MACE-MPA-0+D3(BJ) (machine-learned potential) predicts that MgGeO3 in P4mm has a unit cell volume of 56.23 Å³ and a number of formula units Z of 1. PET-OMat-S (machine-learned potential) predicts that Ga2In2SbP3 in Cmm2 has a unit cell volume of 413.0 Å³, a number of formula units Z of 2 and a volume per atom of 25.81 Å³.